ZrMnSi (P$\bar{6}$2m)
functional: r2SCAN
4d-projected local density of states at the Fermi level per eV per zirconium atom: 0.52
3d-projected local density of states at the Fermi level per eV per manganese atom: 0.39
3p-projected local density of states at the Fermi level per eV per silicon atom: 0.22

Ta$_2$Nb$_5$Sn (I4/mmm)
functional: r2SCAN
5d-projected local density of states at the Fermi level per eV per tantalum atom: 0.83
4d-projected local density of states at the Fermi level per eV per niobium atom: 1.13
5s-projected local density of states at the Fermi level per eV per tin atom: 0.085
5p-projected local density of states at the Fermi level per eV per tin atom: 0.34

Ni$_3$Au$_2$Zn$_4$ (C2/m)
functional: r2SCAN
3d-projected local density of states at the Fermi level per eV per nickel atom: 0.69
5d-projected local density of states at the Fermi level per eV per gold atom: 0.079
3d-projected local density of states at the Fermi level per eV per zinc atom: 0.009

CoNi$_{14}$Pd (Amm2)
functional: r2SCAN
3d-projected local density of states at the Fermi level per eV per cobalt atom: 1.19
3d-projected local density of states at the Fermi level per eV per nickel atom: 1.11
4d-projected local density of states at the Fermi level per eV per palladium atom: 0.37

CaY$_2$Au$_6$ (P6/mmm)
functional: r2SCAN
3d-projected local density of states at the Fermi level per eV per calcium atom: 0.33
4d-projected local density of states at the Fermi level per eV per yttrium atom: 1.07
5d-projected local density of states at the Fermi level per eV per gold atom: 0.060

Nb$_2$MoSb (Ama2)
functional: r2SCAN
4d-projected local density of states at the Fermi level per eV per niobium atom: 0.55
4d-projected local density of states at the Fermi level per eV per molybdenum atom: 0.67
5s-projected local density of states at the Fermi level per eV per antimony atom: 0.009
5p-projected local density of states at the Fermi level per eV per antimony atom: 0.083

NiPd$_4$Cu (P4/mmm)
functional: r2SCAN
3d-projected local density of states at the Fermi level per eV per nickel atom: 0.95
4d-projected local density of states at the Fermi level per eV per palladium atom: 0.57
3d-projected local density of states at the Fermi level per eV per copper atom: 0.24

CaLa$_5$Zn$_6$ (Cmmm)
functional: r2SCAN
3d-projected local density of states at the Fermi level per eV per calcium atom: 0.50
5d-projected local density of states at the Fermi level per eV per lanthanum atom: 1.40
4f-projected local density of states at the Fermi level per eV per lanthanum atom: 0.15
3d-projected local density of states at the Fermi level per eV per zinc atom: 0.016

Ba$_2$SbS$_3$ (Immm)
functional: r2SCAN+rVV10
5d-projected local density of states at the Fermi level per eV per barium atom: 0.039
5s-projected local density of states at the Fermi level per eV per antimony atom: 0.16
5p-projected local density of states at the Fermi level per eV per antimony atom: 0.36
3p-projected local density of states at the Fermi level per eV per sulfur atom: 0.15

Ti6FePd (C2/m)
functional: r2SCAN
3d-projected local density of states at the Fermi level per eV per titanium atom: 0.81
3d-projected local density of states at the Fermi level per eV per iron atom: 0.41
4d-projected local density of states at the Fermi level per eV per palladium atom: 0.27

Ti$_3$RuTe$_6$ (R$\bar{3}$)
functional: r2SCAN
3d-projected local density of states at the Fermi level per eV per titanium atom: 0.82
4d-projected local density of states at the Fermi level per eV per ruthenium atom: 0.48
5s-projected local density of states at the Fermi level per eV per tellurium atom: 0.010
5p-projected local density of states at the Fermi level per eV per tellurium atom: 0.093

Sc$_2$MnFeSi$_2$C (Cm)
functional: r2SCAN
3d-projected local density of states at the Fermi level per eV per scandium atom: 0.45
3d-projected local density of states at the Fermi level per eV per manganese atom: 0.65
3d-projected local density of states at the Fermi level per eV per iron atom: 0.51
3p-projected local density of states at the Fermi level per eV per silicon atom: 0.17
2p-projected local density of states at the Fermi level per eV per carbon atom: 0.12